Formula; Symmetry; Functional; Unit cell volume (24 atoms) [Å³]; Volume per atom [Å³]
InGa2P3; Cc; SCAN+rVV10; 520.7; 21.70